Calculations on fcc Rn with LDA yield a conventional cell volume of 219.2 Å³, a number of atoms in the cell of 4 and a volume per atom of 54.79 Å³.

Calculations on Ag$_4$Fe$_5$O$_{10}$ in P-1 with r²SCAN+U yield a conventional cell volume of 244.5 Å³ and a number of formula units Z of 1.

With PBE, we obtain for YAuGa in P6$_3$/mmc a unit cell volume (Z = 2) of 126.7 Å³.

Calculations on wurtzite CdSe with r²SCAN+D4 yield a unit cell volume (Z = 2) of 114.2 Å³ and a volume per atom of 28.54 Å³.

Calculations on MgIr$_3$ in Imm2 with LDA yield a cell volume (Z = 2) of 112.2 Å³.

With PBEsol, we obtain for Al3Au2Zn in P4/mmm a conventional cell volume (6 atoms) of 96.82 Å³ and a volume per atom of 16.14 Å³.

Calculations on Na$_2$MgF$_4$ in Pbam with r2SCAN yield a volume of the conventional unit cell of 163.7 Å³ and a number of atoms in the cell of 14.

Calculations on Cu$_2$MgSe$_2$ in Pnnm with r2SCAN yield a volume of the unit cell of 180.8 Å³ and a number of formula units Z of 2.

Calculations on Pb$_4$Bi$_3$Fe$_2$Cr$_3$O$_{16}$ in P3m1 with r²SCAN+U yield a conventional cell volume (28 atoms) of 416.4 Å³.

Calculations on Ti$_2$WRh in P4/mmm with PBEsol yield a volume of the unit cell (Z = 1) of 59.80 Å³ and a volume per atom of 14.95 Å³.

Calculations on In in Pmmm with r²SCAN+rVV10 yield a unit-cell volume of 1866 Å³, a number of atoms in the cell of 71 and a volume per atom of 26.28 Å³.

Calculations on FeCoPdNi in Pmmm with EAM (force field) yield a unit cell volume (4 atoms) of 49.25 Å³.

With PBE+D3(BJ), we obtain for wurtzite CuCl in P63mc a conventional cell volume (4 atoms) of 76.74 Å³.

Calculations on NbAg$_2$Au$_2$ in Cm with r2SCAN yield a unit cell volume (10 atoms) of 173.3 Å³.

Calculations on Ag3P11 in Cm with PBEsol yield a unit cell volume (28 atoms) of 554.4 Å³.

Calculations on Ta$_4$CN in C2/m with r2SCAN yield a unit cell volume of 162.9 Å³ and a number of formula units Z of 2.

With r2SCAN, we obtain for YMgAsO in P4/nmm a unit cell volume (Z = 2) of 147.0 Å³.

With PBEsol, we obtain for MnZn$_3$Te$_4$ in P-42m a cell volume of 226.4 Å³ and a number of atoms in the cell of 8.

With r²SCAN+rVV10, we obtain for YAg$_4$Zn$_2$ in I4/mmm a unit cell volume (14 atoms) of 248.9 Å³.

Calculations on NaAgTiF6 in P312 with SevenNet-l3i5+D3(BJ) (machine-learned potential) yield a unit cell volume (9 atoms) of 132.6 Å³.

With r2SCAN, we obtain for TiVMoTe$_4$ in Cm a unit cell volume of 341.0 Å³ and a number of atoms in the cell of 14.

Calculations on KLi$_2$As in R-3m with HSE06 yield a cell volume (hexagonal axes) of 284.5 Å³ and a number of formula units Z of 3.

Calculations on LiLaVAs$_2$ in Pmmm with PET-OMat-S (machine-learned potential) yield a cell volume (Z = 1) of 99.03 Å³ and a volume per atom of 19.81 Å³.

With PET-OMat-S (machine-learned potential), we obtain for hcp Co in P6$_3$/mmc a cell volume V (2 atoms) of 21.58 Å³ and a volume per atom of 10.79 Å³.

Calculations on Pt$_2$Si in Fm-3m with optB86b-vdW yield a volume of the conventional unit cell of 187.1 Å³, a number of atoms in the cell of 12 and a volume per atom of 15.59 Å³.

With r2SCAN, we obtain for Sr2InVS6 in Pmm2 a cell volume V (Z = 1) of 248.1 Å³.

With r2SCAN, we obtain for FeAl in I4/mmm a conventional cell volume (Z = 16) of 411.5 Å³.

With r2SCAN, we obtain for B2 AgMg in Pm-3m a volume of the conventional unit cell of 35.93 Å³ and a number of formula units Z of 1.

Calculations on Zn2Al2S5 in I-4m2 with r2SCAN yield a unit cell volume of 384.3 Å³, a number of atoms in the cell of 18 and a volume per atom of 21.35 Å³.

With PBEsol, we obtain for In$_2$CdTe$_2$ in P2$_1$/m a unit cell volume (Z = 2) of 295.7 Å³ and a volume per atom of 29.57 Å³.

Calculations on CdHgZn2S4 in P3m1 with PBEsol yield a cell volume of 353.2 Å³, a number of formula units Z of 2 and a volume per atom of 22.08 Å³.

With r²SCAN0, we obtain for Ba$_{16}$MnZr$_7$O$_{32}$ in P4/mmm a conventional cell volume of 919.0 Å³ and a number of formula units Z of 1.